Computed values

| Formula | Symmetry | Case | Theory | Remark | Result |
|---|---|---|---|---|---|
| PdK2Te2 | Immm | H at an interstitial site | r²SCAN+rVV10, against HSE06's band edges | - | EC − ED 0.39 eV; defect acceptor level above the valence band edge 0.51 eV; depth ΔE of the deepest defect level from the closer of Ec and Ev 0.39 eV; H⁺ interstitial formation energy at the valence band edge 1.28 eV |
| Sm2Ge2O7 (samarium pyrogermanate) | Fd-3m | O vacancy | r²SCAN, against HSE06's band edges | 4f levels left out | EC − ED 1.18 eV; defect acceptor level above the valence band edge 4.55 eV; depth ΔE of the deepest defect level from the closer of Ec and Ev 1.18 eV |
| TaNbO4 | C2/m | interstitial H | r²SCAN, against HSE06's band edges | - | EC − ED 0.59 eV; depth ΔE of the deepest defect level from the closer of Ec and Ev 0.35 eV; defect acceptor level above the valence band edge 0.35 eV; H⁺ interstitial formation energy at the valence band edge 1.18 eV |
| BeGeN2 | Pna21 | interstitial Co | r²SCAN, against HSE06's band edges | - | EC − ED 1.59 eV; defect acceptor level above the valence band edge 3.72 eV; depth ΔE of the deepest defect level from the closer of Ec and Ev 1.59 eV |
| Cd2HgTe3 | Cc | Al at an interstitial site | a hydrogen-like model (on r²SCAN+rVV10's band mass) | a hydrogen-like estimate | EC − ED 0.01 eV |
| Ga3Sr3SbSi2O14 | P321 | Li at an interstitial site | r²SCAN, against HSE06's band edges | - | EC − ED 0.84 eV; defect acceptor level above the valence band edge 4.87 eV; depth ΔE of the deepest defect level from the closer of Ec and Ev 0.84 eV |
| Ti3Mg2O8 | P6_3mc | Na at an interstitial site | r²SCAN, against HSE06's band edges | - | EC − ED 0.66 eV; depth ΔE of the deepest defect level from the closer of Ec and Ev 0.66 eV |
| Zn3HgTe4 | I-42m | H at an interstitial site | r²SCAN, against HSE06's band edges | - | EC − ED 0.49 eV; defect acceptor level above the valence band edge 1.06 eV; depth ΔE of the deepest defect level from the closer of Ec and Ev 0.49 eV; H⁺ interstitial formation energy at the valence band edge 1.03 eV |
| wurtzite beryllium oxide | - | Cu at an interstitial site | r²SCAN, against HSE06's band edges | - | EC − ED 2.47 eV; defect acceptor level above the valence band edge 7.73 eV; depth ΔE of the deepest defect level from the closer of Ec and Ev 3.00 eV |
| ScBi3S6 | R-3 | Sc-site vanadium | r²SCAN, against HSE06's band edges | - | EC − ED 1.63 eV; defect acceptor level above the valence band edge 1.63 eV; depth ΔE of the deepest defect level from the closer of Ec and Ev 0.81 eV |
| CdAg2SiSe2S2 | C2 | S-site P | r²SCAN, against HSE06's band edges | - | EC − ED 1.53 eV; depth ΔE of the deepest defect level from the closer of Ec and Ev 0.68 eV; EA − EV of the dopant 1.04 eV |
| InAsS3 | Cmc2_1 | F at an interstitial site | r²SCAN+rVV10, against HSE06's band edges | - | EC − ED 0.99 eV; defect acceptor level above the valence band edge 0.50 eV; depth ΔE of the deepest defect level from the closer of Ec and Ev 0.50 eV |
| MgAs2 | I4_122 | As-site Mn | r²SCAN, against HSE06's band edges | - | EC − ED 0.58 eV; defect acceptor level above the valence band edge 1.24 eV; depth ΔE of the deepest defect level from the closer of Ec and Ev 0.58 eV; defect luminescence band maximum 0.60 eV; classical energy barrier to non-radiative capture at the defect 0.28 eV |
| SnGeTe2 | Pm | Ag at an interstitial site | r²SCAN+rVV10, against HSE06's band edges | - | EC − ED 0.08 eV; defect acceptor level above the valence band edge 0.17 eV; depth ΔE of the deepest defect level from the closer of Ec and Ev 0.08 eV |
| InZnAsSe | R3m | In-site Cr | r²SCAN+rVV10, against HSE06's band edges | - | EC − ED 0.91 eV; depth ΔE of the deepest defect level from the closer of Ec and Ev 0.12 eV |
| ilmenite-type ZnGeO3 | R-3 | interstitial Na | a hydrogen-like model (on r²SCAN's band mass) | a hydrogen-like estimate | EC − ED 0.02 eV; depth ΔE of the deepest defect level from the closer of Ec and Ev 0.02 eV |